First-principles data

With PBEsol, we obtain for tetragonal TiRuGe in P4/nmm a softest optical mode frequency at q = 0 (negative if unstable) of 134.1 cm⁻¹, a phonon-limited basal-plane resistivity at 300 K of 32.82 uOhm cm, a phonon-limited resistivity along the c axis at 300 K of 42.29 uOhm cm, an electron-phonon coupling constant λ of 0.318 and a conduction-electron mean free path at 300 K of 6.073 nm.